| crystal | space group | method | mean Ni–neighbor distance (12 nearest neighbors) [Å] |
|---|---|---|---|
| Ni2Co3RuTa2 | Cmmm | DFT (r2SCAN) | 2.602 |